Computed values

formula	symmetry	theory	remark	result
LiCrHfS4	Imma, no. 74	r2SCAN shifted to the HSE06 gap	-	computed offset of the absorption onset above the band gap 0.06 eV; threshold energy for direct absorption of 10 per micrometer 2.71 eV; direct contribution to the absorption coefficient at 589 nm 0.00 per μm; theoretical maximum power conversion efficiency of a 0.5 μm thick solar cell from direct absorption 17.5 %
In2CrCl2F2	P-1, no. 2	r2SCAN+U+rVV10 shifted to the HSE06 gap	-	computed offset of the absorption onset above the band gap 0.17 eV; threshold energy for direct absorption of 10 per micrometer 3.88 eV; direct contribution to the absorption coefficient at 589 nm 0.00 per μm; theoretical maximum power conversion efficiency of a 0.5 μm thick solar cell from direct absorption 9.1 %
Rb3CuSi4	Pmmn, no. 59	r2SCAN shifted to the HSE06 gap	-	computed offset of the absorption onset above the band gap 0.14 eV; threshold energy for direct absorption of 10 per micrometer 1.83 eV; theoretical maximum power conversion efficiency of a 0.5 μm thick solar cell from direct absorption 25.1 %
C24H28Ni2	P-1, no. 2	r2SCAN+rVV10 shifted to the HSE06 gap	-	computed offset of the absorption onset above the band gap 0.10 eV; threshold energy for direct absorption of 10 per micrometer 2.84 eV; direct contribution to the absorption coefficient at 589 nm 0.00 per μm; theoretical maximum power conversion efficiency of a 0.5 μm thick solar cell from direct absorption 13.4 %
HgIn4I2Cl2	C2/m, no. 12	r2SCAN+rVV10 shifted to the HSE06 gap	-	computed offset of the absorption onset above the band gap 0.68 eV; threshold energy for direct absorption of 10 per micrometer 1.64 eV; direct contribution to the absorption coefficient at 589 nm 33 per μm; theoretical maximum power conversion efficiency of a 0.5 μm thick solar cell from direct absorption 1.9 %
Li3NdEr2Se6	C2/m, no. 12	r2SCAN shifted to the HSE06 gap	4f levels left out	computed offset of the absorption onset above the band gap 1.10 eV; threshold energy for direct absorption of 10 per micrometer 3.50 eV; direct contribution to the absorption coefficient at 589 nm 0.00 per μm; theoretical maximum power conversion efficiency of a 0.5 μm thick solar cell from direct absorption 1.4 %
Ba3LuRuIrO9	P6_3mc, no. 186	r2SCAN shifted to the HSE06 gap	-	computed offset of the absorption onset above the band gap 0.14 eV; threshold energy for direct absorption of 10 per micrometer 1.56 eV; direct contribution to the absorption coefficient at 589 nm 12 per μm; theoretical maximum power conversion efficiency of a 0.5 μm thick solar cell from direct absorption 29.2 %
SrFeRhO6	P312, no. 149	r2SCAN+U shifted to the HSE06 gap	-	computed offset of the absorption onset above the band gap 0.01 eV; threshold energy for direct absorption of 10 per micrometer 1.89 eV; direct contribution to the absorption coefficient at 589 nm 1.4 per μm; theoretical maximum power conversion efficiency of a 0.5 μm thick solar cell from direct absorption 28.1 %
V3Ni5Sb5	C2, no. 5	r2SCAN shifted to the HSE06 gap	-	computed offset of the absorption onset above the band gap 0.40 eV; threshold energy for direct absorption of 10 per micrometer 1.15 eV; direct contribution to the absorption coefficient at 589 nm 61 per μm; theoretical maximum power conversion efficiency of a 0.5 μm thick solar cell from direct absorption 14.7 %
CuFeICl3	P1, no. 1	r2SCAN+U+rVV10 shifted to the HSE06 gap	-	computed offset of the absorption onset above the band gap 0.13 eV; threshold energy for direct absorption of 10 per micrometer 2.12 eV; direct contribution to the absorption coefficient at 589 nm 7.1 per μm; theoretical maximum power conversion efficiency of a 0.5 μm thick solar cell from direct absorption 19.1 %
Cs3Bi2NpS6	C2/m, no. 12	r2SCAN+rVV10 shifted to the HSE06 gap	-	computed offset of the absorption onset above the band gap 0.49 eV; threshold energy for direct absorption of 10 per micrometer 3.99 eV; direct contribution to the absorption coefficient at 589 nm 0.020 per μm; theoretical maximum power conversion efficiency of a 0.5 μm thick solar cell from direct absorption 11.1 %
Ca2CuFeO3S	P4/nmm, no. 129	r2SCAN shifted to the HSE06 gap	-	computed offset of the absorption onset above the band gap 0.23 eV; threshold energy for direct absorption of 10 per micrometer 3.61 eV; direct contribution to the absorption coefficient at 589 nm 0.00 per μm; theoretical maximum power conversion efficiency of a 0.5 μm thick solar cell from direct absorption 7.3 %
Ba2PrRuO6	C2/m, no. 12	r2SCAN shifted to the HSE06 gap	4f levels left out	computed offset of the absorption onset above the band gap 0.64 eV; threshold energy for direct absorption of 10 per micrometer 3.07 eV; direct contribution to the absorption coefficient at 589 nm 0.00 per μm; theoretical maximum power conversion efficiency of a 0.5 μm thick solar cell from direct absorption 5.0 %
Cs3Ac3PuS8	R-3m, no. 166	r2SCAN+rVV10 shifted to the HSE06 gap	-	computed offset of the absorption onset above the band gap 0.20 eV; threshold energy for direct absorption of 10 per micrometer 4.05 eV; direct contribution to the absorption coefficient at 589 nm 0.083 per μm; theoretical maximum power conversion efficiency of a 0.5 μm thick solar cell from direct absorption 15.2 %
CsCoHfS3	P2_1/m, no. 11	r2SCAN shifted to the HSE06 gap	-	computed offset of the absorption onset above the band gap 0.12 eV; threshold energy for direct absorption of 10 per micrometer 1.94 eV; direct contribution to the absorption coefficient at 589 nm 6.6 per μm; theoretical maximum power conversion efficiency of a 0.5 μm thick solar cell from direct absorption 29.1 %
AgZnCo2F8	Cmmm, no. 65	r2SCAN+U shifted to the HSE06 gap	-	computed offset of the absorption onset above the band gap 0.04 eV; threshold energy for direct absorption of 10 per micrometer 1.37 eV; theoretical maximum power conversion efficiency of a 0.5 μm thick solar cell from direct absorption 31.4 %